Q: What does r2SCAN give for Mn2Pd4GaSb [P4/mmm]?
A: The total magnetic moment is 8.57 μB/formula unit.

Q: What does r2SCAN give for Ti2O2N [Immm]?
A: The total magnetic moment is 0.00 μB/formula unit.

Task: estimate the r²SCAN+U+rVV10 result for Mn3C6N8S3 [P-6, No. 174] (remark: the magnetic order is undecided).
Answer: total magnetic moment 5.0 μB/formula unit

Task: estimate the r2SCAN result for Pt2CoFe [P4/mmm, No. 123].
Answer: total magnetic moment 6.0 μB/formula unit

Q: What does r2SCAN give for Be4ZnTe5 [P3m1, No. 156]?
A: The total magnetic moment is 0.00 μB/formula unit.

Task: estimate the PBEsol result for Zn2MnNb3C [Fd-3m, No. 227].
Answer: total magnetic moment 2.20 μB/formula unit

Q: What does MS-B86bl give for Ni7Mg [Fm-3m]?
A: The total magnetic moment is 3.96 μB/formula unit.

Q: What does r2SCAN give for In5Fe2Sc4 [P2/m, No. 10]?
A: The total magnetic moment is 2.62 μB/formula unit.